Simulation summary

PBEsol+D3 run on In2Ga3N5 (I-4m2) finished: conventional cell volume (20 atoms) = 258.8 Å³
HSE06 hybrid DFT run on FeGa2 (Fddd) finished: unit cell volume (Z = 8) = 306.3 Å³, volume per atom = 12.76 Å³
OFR2 run on MnWV4 (F-43m) finished: conventional cell volume (Z = 4) = 326.3 Å³
MS2 run on ZrAuGa (F-43m) finished: volume of the unit cell = 241.5 Å³, number of formula units Z = 4, volume per atom = 20.12 Å³
mBEEF run on BaScSn (P4/nmm) finished: unit cell volume (Z = 2) = 205.7 Å³, volume per atom = 34.28 Å³
r2SCAN+rVV10 run on La6P3TeS2 (C2/m) finished: unit cell volume (Z = 2) = 668.9 Å³
r2SCAN meta-GGA run on Ba3Si4P6 (P21/m) finished: unit cell volume (26 atoms) = 633.4 Å³
r2SCAN meta-GGA run on BaErCuS3 (Cmcm) finished: unit cell volume = 546.2 Å³, number of formula units Z = 4
PET-OMat-S (machine-learned potential) run on MgNbNi2 (Fm-3m) finished: unit-cell volume (16 atoms) = 226.7 Å³
r2SCAN meta-GGA run on MoP (molybdenum monophosphide) (P-6m2) finished: unit cell volume (Z = 1) = 28.87 Å³
r2SCAN+U+rVV10 run on NiTcBr6 (P-31m) finished: cell volume V = 223.0 Å³, number of atoms in the cell = 8
HSE06 hybrid DFT run on NiAu4Cu2 (I4/mmm) finished: volume of the unit cell (14 atoms) = 224.5 Å³, volume per atom = 16.04 Å³
r2SCAN+rVV10 run on BiSeCl (Pnma) finished: volume of the unit cell (12 atoms) = 341.3 Å³
DFT (PBE) run on PbSiGe2 (P2) finished: volume of the unit cell = 90.30 Å³, number of atoms in the cell = 4
rev-vdW-DF2 run on SnTe2 (tin ditelluride) (P-3m1) finished: unit cell volume (3 atoms) = 93.87 Å³, volume per atom = 31.29 Å³
r2SCAN meta-GGA run on AgCu2SbS4 (Pmn21) finished: conventional cell volume = 333.6 Å³, number of atoms in the cell = 16, volume per atom = 20.85 Å³